First-principles data

Formula  Space group  Functional  Result
tetragonal Dy₂CdGe₂  P4/mbm  DFT-r2SCAN  energy above the convex hull 0.0 meV atom⁻¹; density of states at the Fermi energy 0.28 per eV per atom; Sommerfeld parameter γ from the bare DOS at E_F 3.30 mJ/(mol K²); ρ 8.75 g/cm^3
orthorhombic Ba₅Pt  Pmma  DFT-r2SCAN  energy above the convex hull 75 meV atom⁻¹; cohesive energy of the solid 2.96 eV per atom; density of states at the Fermi energy 0.91 per eV per atom; Sommerfeld parameter γ from the bare DOS at E_F 12.84 mJ/(mol K²); ρ 4.72 g/cm^3; formation enthalpy with spin-orbit coupling -0.292 eV per atom